vdW-DF-cx run on Mn6FeGaC2 (Fm-3m) (remark: another spin order may be lower) finished: magnetic moment per formula unit = 14.25 μB
DFT-r2SCAN run on Cd6BeNiCr16S32 (Cm) finished: magnetic moment per formula unit = 46.00 μB
DFT-r2SCAN run on WSb2O6 (P4_2/mnm) finished: magnetic moment per formula unit = 0.00 μB
DFT-HSE06 run on CsRbMnH6 (F-43m) (remark: another spin order may be lower) finished: magnetic moment per formula unit = 3.00 μB
DFT-HSE06 run on MnCoPt6 (P4mm) finished: magnetic moment per formula unit = 0.00 μB
DFT-r2SCAN run on Pd6PtAg2 (C2/m) finished: magnetic moment per formula unit = 1.84 μB
DFT-r2SCAN run on ScGa2N3 (I4/mmm) finished: magnetic moment per formula unit = 0.00 μB
PW91 run on CoNiAl2 (P4/mmm) finished: magnetic moment per formula unit = 0.50 μB
optB86b-vdW run on CaSn4Te5 (R-3m) finished: magnetic moment per formula unit = 0.00 μB
DFT-r2SCAN run on RuRhSi (Pnma) finished: magnetic moment per formula unit = 0.00 μB
DFT-r2SCAN run on IrCo2GeSi2 (Amm2) (remark: another spin order may be lower) finished: magnetic moment per formula unit = 2.59 μB
DFT-r2SCAN run on Cr3MoAs4 (P2/m) (remark: another spin order may be lower) finished: magnetic moment per formula unit = 9.21 μB
DFT-PBEsol run on PtCo2 (Cmcm) finished: magnetic moment per formula unit = 3.84 μB
DFT-r2SCAN run on Sc3HfSn8 (C222) finished: magnetic moment per formula unit = 0.00 μB
DFT-r2SCAN run on Mg3GeO5 (P6_3mc) finished: magnetic moment per formula unit = 0.00 μB
DFT-r2SCAN run on NaMn3O6F (R-3) (remark: another spin order may be lower) finished: magnetic moment per formula unit = 9.00 μB